{"formula": "La2Pt3P", "sg": "Fmmm", "xc": "r2SCAN", "magnetic moment per atom [μB per atom]": 0.00}
{"formula": "Ni₃In", "sg": "P6₃/mmc", "case": "P = 16 GPa", "xc": "BEEF-vdW", "magnetic moment per atom [μB per atom]": 0.11}